DFT results

tetragonal TbAgTe2 in P-421m by r²SCAN and r²SCAN+rVV10 (remark: signs depend on the cell's orientation) → ionic contribution to the electro-optic coefficient r41 1.03 pm/V, ionic contribution to the electro-optic coefficient r63 0.23 pm/V
AuInTe2 in I-42m by r²SCAN and r²SCAN+rVV10 (remark: signs depend on the cell's orientation) → ionic contribution to the electro-optic coefficient r41 0.66 pm/V, ionic contribution to the electro-optic coefficient r63 -0.02 pm/V
orthorhombic Li2CdGeO4 in Pmn21 by r2SCAN (remark: signs depend on the cell's orientation) → ionic contribution to the electro-optic coefficient r33 -0.98 pm/V, ionic contribution to the electro-optic coefficient r23 0.83 pm/V, ionic contribution to the electro-optic coefficient r13 0.70 pm/V, ionic contribution to the electro-optic coefficient r42 0.34 pm/V, ionic contribution to the electro-optic coefficient r51 0.21 pm/V
orthorhombic PtGeSe in Pca21 by r2SCAN (remark: signs depend on the cell's orientation) → ionic contribution to the electro-optic coefficient r23 -0.74 pm/V, ionic contribution to the electro-optic coefficient r33 0.51 pm/V, ionic contribution to the electro-optic coefficient r51 0.05 pm/V, ionic contribution to the electro-optic coefficient r13 -0.16 pm/V, ionic contribution to the electro-optic coefficient r42 -0.04 pm/V
orthorhombic ordered Hg0.5Zn0.5S in Pmc21 by r2SCAN (remark: signs depend on the cell's orientation) → ionic contribution to the electro-optic coefficient r33 -3.81 pm/V, ionic contribution to the electro-optic coefficient r23 3.40 pm/V, ionic contribution to the electro-optic coefficient r51 3.18 pm/V, ionic contribution to the electro-optic coefficient r42 1.01 pm/V, ionic contribution to the electro-optic coefficient r13 0.89 pm/V
Mg2SeS in P3m1 by r2SCAN (remark: signs depend on the cell's orientation) → ionic contribution to the electro-optic coefficient r33 -1.58 pm/V, ionic contribution to the electro-optic coefficient r13 0.45 pm/V, ionic contribution to the electro-optic coefficient r51 0.43 pm/V, ionic contribution to the electro-optic coefficient r22 -0.01 pm/V
rhombohedral Zn3Al2Te6 in R3 by r²SCAN and r²SCAN+rVV10 (remark: signs depend on the cell's orientation) → ionic contribution to the electro-optic coefficient r33 -0.39 pm/V, ionic contribution to the electro-optic coefficient r51 0.31 pm/V, ionic contribution to the electro-optic coefficient r13 0.18 pm/V, ionic contribution to the electro-optic coefficient r11 0.18 pm/V, ionic contribution to the electro-optic coefficient r41 0.15 pm/V, ionic contribution to the electro-optic coefficient r22 -0.06 pm/V
orthorhombic Lu3AlO6 in Cmc21 by r2SCAN (remark: signs depend on the cell's orientation) → ionic contribution to the electro-optic coefficient r33 0.89 pm/V, ionic contribution to the electro-optic coefficient r23 -0.84 pm/V, ionic contribution to the electro-optic coefficient r51 -0.62 pm/V, ionic contribution to the electro-optic coefficient r13 -0.13 pm/V, ionic contribution to the electro-optic coefficient r42 -0.15 pm/V
triclinic InPSeS3 in P1 by r²SCAN and r²SCAN+rVV10 (remark: signs depend on the cell's orientation) → ionic contribution to the electro-optic coefficient r52 1.63 pm/V, ionic contribution to the electro-optic coefficient r41 1.45 pm/V, ionic contribution to the electro-optic coefficient r63 1.05 pm/V, ionic contribution to the electro-optic coefficient r13 0.82 pm/V, ionic contribution to the electro-optic coefficient r23 -0.86 pm/V, ionic contribution to the electro-optic coefficient r51 0.93 pm/V
orthorhombic monocalcium dialuminate (CaAl4O7) in Pmn21 by r2SCAN (remark: signs depend on the cell's orientation) → ionic contribution to the electro-optic coefficient r33 3.82 pm/V, ionic contribution to the electro-optic coefficient r51 1.24 pm/V, ionic contribution to the electro-optic coefficient r23 0.91 pm/V, ionic contribution to the electro-optic coefficient r13 0.63 pm/V, ionic contribution to the electro-optic coefficient r42 -0.01 pm/V
triclinic BaLaZnNbO6 in P1 by r2SCAN (remark: signs depend on the cell's orientation) → ionic contribution to the electro-optic coefficient r33 -8.47 pm/V, ionic contribution to the electro-optic coefficient r62 4.66 pm/V, ionic contribution to the electro-optic coefficient r61 -4.75 pm/V, ionic contribution to the electro-optic coefficient r51 4.63 pm/V, ionic contribution to the electro-optic coefficient r22 4.06 pm/V, ionic contribution to the electro-optic coefficient r43 -2.94 pm/V
rhombohedral Ta2Ru3Sn2 in R3m by r2SCAN (remark: signs depend on the cell's orientation) → ionic contribution to the electro-optic coefficient r33 -0.68 pm/V, ionic contribution to the electro-optic coefficient r51 0.68 pm/V, ionic contribution to the electro-optic coefficient r13 0.10 pm/V, ionic contribution to the electro-optic coefficient r22 0.24 pm/V